Calculations on Pd3Zn (space group Pm-3m) with DFT (r2SCAN) yield a calculated energy band gap of 0.0 eV.
Calculations on PNF₂ (space group Cmc2₁) with r²SCAN+rVV10 yield a calculated energy band gap of 6.5 eV.
With DFT (r2SCAN), we obtain for Li₆Sr₃Ta₂O₁₁ (lithium strontium tantalum oxide) (space group Pmma) a highest longitudinal-optic (LO) polar mode frequency of 825 cm⁻¹.
Calculations on K₂Na₂Sb₂F₁₀·3H₂O (space group Cmcm) with DFT (r2SCAN) yield an E above hull of 0.0 meV per atom, an E_coh per atom of 3.78 eV/atom, a theoretical density of 3.22 g/cm³ and an energy of formation including the spin-orbit interaction of -2.169 eV/atom.